| crystal | space group | method | ν of the strongest IR band [cm-1] | infrared intensity I_IR of the strongest IR-active phonon [km/mol] | sum of infrared (IR) band intensities [km/mol] | highest polar longitudinal optical phonon frequency [cm-1] |
|---|---|---|---|---|---|---|
| Mn(H2PO4)2·4H2O | P-1 | r2SCAN+U+rVV10 and HSE06 | 2786 | 6035 | 31706 | 3769 |
| AgLaSrTe3 | Cmcm | r2SCAN+rVV10 and r2SCAN | 121 | 215 | 1035 | 164 |
| RhTaO4 | I41md | DFT (r2SCAN) | 456 | 1408 | 6305 | 819 |
| CuGaSTe | I212121 | DFT (r2SCAN) | 302 | 190 | 850 | 321 |
| rhombohedral La2NiMnO6 | R-3 | PBEsol+U | 412 | 2160 | 9281 | 672 |
| chopinite Mg3(PO4)2 | P21/c | DFT (r2SCAN) | 1078 | 1474 | 7698 | 1187 |
| GaLaO4Sr | I4mm | DFT (r2SCAN) | 259 | 2003 | 5614 | 697 |
| F8NiY2 | C2/m | r2SCAN+U and HSE06 | 389 | 700 | 3235 | 663 |
| P3Rb2 | Fmmm | r2SCAN+rVV10 and r2SCAN | 138 | 105 | 404 | 510 |
| PtSSe | P21/m | r2SCAN+rVV10 and r2SCAN | 281 | 184 | 377 | 330 |
| Ba2SnF8 | C2/m | DFT (r2SCAN) | 231 | 405 | 2409 | 635 |
| ZnTiSiO5 | Cc | DFT (r2SCAN) | 873 | 971 | 9483 | 1067 |